DFT results

FrKPo₄ (P4/mmm) was studied in r²SCAN+rVV10, where its ħω_p (intraband, unscreened) equals 6.60 eV, its smallest principal Drude plasma energy ħω_p equals 0.41 eV, its lowest-energy plasmon equals 4.11 eV, its width of the transparent region above the plasmon frequency equals 0.41 eV, its localized surface plasmon resonance quality factor −ε1/ε2 at 633 nm equals 11 and its opaque-surface solar absorptance α_sol equals 31 %.